{"compound": "PtRh₄Ti₅", "space_group": "P4/mmm, No. 123", "method": "DFT-r2SCAN", "energy above the convex hull [meV per atom]": 30, "cohesive energy [eV per atom]": 5.91, "density of states at the Fermi level [per eV per atom]": 0.79, "unrenormalised electronic heat capacity coefficient [mJ/(mol K²)]": 18.7, "mass density [g/cc]": 9.42, "spin-orbit-corrected formation energy per atom [eV per atom]": -0.819}